{"formula": "V12RhGa3", "sg": "Pmmm", "xc": "r2SCAN", "electron occupation of the 3d subshell per vanadium atom": 4.0, "band center ε_3d − EF of occupied V states [eV]": -1.57, "electron occupation of the 4d subshell per rhodium atom": 8.2, "band center ε_4d − EF of occupied Rh states [eV]": -3.77, "electron occupation of the 4s subshell per gallium atom": 1.2, "band center ε_4s − EF of occupied Ga states [eV]": -7.34}
{"formula": "CaAu9Bi2", "sg": "P63/mmc", "xc": "r2SCAN", "density of states at the Fermi level [per eV per atom]": 0.31}